Simulation summary

[DFT (r2SCAN)] rhombohedral ZnHfZrN3 (No. 160): unit-cell volume (hexagonal axes) = 236.5 Å³, number of formula units Z = 3
[DFT (r2SCAN)] hexagonal Sc6CuP2 (No. 189): unit cell volume (Z = 1) = 172.9 Å³
[PET-MAD-S 1.6+D3(BJ) (machine-learned potential)] triclinic ordered Cd0.5Hg0.5VO3 (No. 1): unit cell volume (10 atoms) = 147.8 Å³
[DFT (r2SCAN)] monoclinic ordered TiTa0.5Nb0.5C2 (No. 8): unit-cell volume (16 atoms) = 171.4 Å³
[DFT (r2SCAN)] tetragonal Zr2RuIrSb2 (No. 115): conventional cell volume (Z = 1) = 126.5 Å³
[hybrid DFT (HSE06)] orthorhombic SrNb2O6 (No. 55): volume of the conventional unit cell = 239.8 Å³, number of atoms in the cell = 18, volume per atom = 13.32 Å³
[DFT (PBEsol)] rhombohedral Au4SrP2 (No. 166): unit-cell volume (hexagonal axes, Z = 3) = 403.4 Å³
[rev-vdW-DF2] SnPS3 (C2/m): unit cell volume = 502.8 Å³, number of formula units Z = 4, volume per atom = 25.14 Å³
[SevenNet-0 (machine-learned potential)] trigonal Pd3AgAu4In4 (No. 156): unit-cell volume (Z = 1) = 223.7 Å³, volume per atom = 18.64 Å³
[DFT (PBE)] tetragonal BaAg2As2 (No. 139): unit cell volume (Z = 2) = 239.7 Å³
[r2SCAN+D4] orthorhombic BiSbTeS2 (No. 62): unit-cell volume (20 atoms) = 554.8 Å³, volume per atom = 27.74 Å³
[LAK] rocksalt CdO: volume of the conventional unit cell (8 atoms) = 109.9 Å³
[DFT (r2SCAN)] monoclinic YS2 (No. 12): unit-cell volume (Z = 4) = 275.6 Å³
[DFT (LDA)] trigonal W2Si (No. 162): volume of the unit cell = 154.1 Å³, number of atoms in the cell = 9, volume per atom = 17.13 Å³
[OFR2] tetragonal TlS (I4/mcm): unit cell volume = 411.5 Å³, number of atoms in the cell = 16
[HSEsol] rhombohedral InMoO3 (No. 161): volume of the unit cell (hexagonal axes) = 357.6 Å³, number of formula units Z = 6
[DFT (r2SCAN)] rhombohedral YPt4GaAl2 (No. 166): unit-cell volume (hexagonal axes, Z = 3) = 405.6 Å³, volume per atom = 16.90 Å³
[DFT (r2SCAN)] tetragonal BaFeOsP2 (No. 119): cell volume = 193.2 Å³, number of formula units Z = 2, volume per atom = 19.32 Å³
[EAM (force field)] ZrTi5 (P-6m2): unit cell volume (6 atoms) = 112.8 Å³, volume per atom = 18.79 Å³
[DFT (PBE)] orthorhombic Ti2YAl3O9 (No. 65): cell volume V (30 atoms) = 299.8 Å³
[r2SCAN+rVV10] tetragonal ZnAl2GeSe6 (No. 81): volume of the conventional unit cell (80 atoms) = 1962 Å³
[PET-OMAD-S (machine-learned potential)] hexagonal CaPtCu4 (No. 187): volume of the conventional unit cell = 90.71 Å³, number of atoms in the cell = 6
[DFT (PBE)] rhombohedral Ga3Al2N2Sb3 (No. 160): unit cell volume (hexagonal axes) = 630.2 Å³, number of atoms in the cell = 30
[MACE-MPA-0 (machine-learned potential)] Cu3NiAl4 (Im-3m): unit cell volume = 204.2 Å³, number of formula units Z = 2, volume per atom = 12.76 Å³